* Pd4CuAl (space group C2/m): r²SCAN formation energy relative to the convex hull 8 meV atom⁻¹, cohesive energy 4.48 eV per atom, total DOS at the Fermi energy 0.32 per eV per atom, band-structure Sommerfeld coefficient γ_band 4.50 mJ/(mol K²), ρ 10.19 g/cm^3
* Sc2FeAg (space group P4/mmm): PBEsol+DMFT Sommerfeld coefficient 6.020 mJ/(mol K²)
* TiPtAuCu (100) surface (space group I-4m2), d_slab = 9.7 Å: PBEsol+DMFT Sommerfeld coefficient 8.264 mJ/(mol K²)
* La2Al3Ge (space group Pmm2): r²SCAN formation energy relative to the convex hull 2 meV atom⁻¹, cohesive energy 4.42 eV per atom, total DOS at the Fermi energy 0.38 per eV per atom, band-structure Sommerfeld coefficient γ_band 5.40 mJ/(mol K²), ρ 4.85 g/cm^3
* ordered Ba0.5Ca0.5Ag (space group P4/mmm): r²SCAN formation energy relative to the convex hull 34 meV atom⁻¹, cohesive energy 2.72 eV per atom, total DOS at the Fermi energy 0.68 per eV per atom, band-structure Sommerfeld coefficient γ_band 3.22 mJ/(mol K²), ρ 5.57 g/cm^3
* Zr2CoAs2 (space group P63/mmc): PBEsol+DMFT Sommerfeld coefficient 20.410 mJ/(mol K²)
* Au2ZnAl6 (space group Immm): r²SCAN formation energy relative to the convex hull 0.0 meV atom⁻¹, cohesive energy 3.64 eV per atom, total DOS at the Fermi energy 0.25 per eV per atom, band-structure Sommerfeld coefficient γ_band 5.31 mJ/(mol K²), ρ 6.45 g/cm^3, E_form (SOC) -0.352 eV per atom
* BaSrCu2Se2F2 (space group P4mm): r²SCAN C_V,m at 50 K 77.6 J/(mol K), C_V,m at 100 K 139.2 J/(mol K), C_V,m at 200 K 179.2 J/(mol K), C_V,m at 298 K 189.6 J/(mol K), C_V,m at 600 K 196.8 J/(mol K), C_V,m at 1000 K 198.4 J/(mol K)
* Cs2Ni3CoF12 (space group C2/m): r2SCAN+U total DOS at the Fermi energy 0.02 per eV per atom, band-structure Sommerfeld coefficient γ_band 1.1 mJ/(mol K²), ρ 4.54 g/cm^3
* CsHg(SO4)2 (space group P-3): r²SCAN formation energy relative to the convex hull 77 meV atom⁻¹, cohesive energy 3.80 eV per atom, total DOS at the Fermi energy 0.41 per eV per atom, band-structure Sommerfeld coefficient γ_band 11.6 mJ/(mol K²), ρ 4.39 g/cm^3, E_form (SOC) -1.318 eV per atom
* Ta4Ru (space group I4/m): PBEsol+DMFT Sommerfeld coefficient 7.330 mJ/(mol K²)
* Fe6Ti4O15 (space group P-1): harmonic phonons (r2SCAN+U, with PBEsol+U's Born charges) lattice vibrational entropy at 298 K from r²SCAN+U harmonic phonons 442 J/(mol K), C_V at 298 K (harmonic, r²SCAN+U) 478 J/(mol K), wavenumber of the softest cell-doubling mode from r²SCAN+U (negative when imaginary) 62 1/cm, ratio of upper to lower edge of the lowest phonon band gap (r2SCAN+U, 1 if no gap) 1, ω_max(Γ) (r2SCAN+U, no LO-TO splitting) 724 1/cm, largest imaginary phonon frequency (r2SCAN+U, reported as negative, 0 if none) 0 1/cm
* LiNpZrSe4 (space group Imma): r2SCAN+rVV10 formation energy relative to the convex hull 39 meV atom⁻¹, cohesive energy 4.96 eV per atom, total DOS at the Fermi energy 0.08 per eV per atom, band-structure Sommerfeld coefficient γ_band 1.33 mJ/(mol K²), ρ 5.76 g/cm^3, E_form (SOC) -1.605 eV per atom
* HfMoO5 (space group P-1): PET-MAD, harmonic, at constant volume, on a structure that the potential relaxed and DFT didn't constant-volume heat capacity C_V at 298 K (MLIP, harmonic approximation) 130.2 J/(mol K)
* C5H4CuN3O (space group Pnma): r2SCAN+rVV10 S_vib(50 K) 25 J/(mol K), S_vib(100 K) 67 J/(mol K), S_vib(200 K) 137 J/(mol K), S_vib(298 K) 192 J/(mol K), S_vib(600 K) 329 J/(mol K), S_vib(1000 K) 463 J/(mol K)
* LiYPb2 (space group P4/mmm): r²SCAN formation energy relative to the convex hull 9 meV atom⁻¹, cohesive energy 3.35 eV per atom, total DOS at the Fermi energy 0.39 per eV per atom, band-structure Sommerfeld coefficient γ_band 3.68 mJ/(mol K²), ρ 8.31 g/cm^3, E_form (SOC) -0.544 eV per atom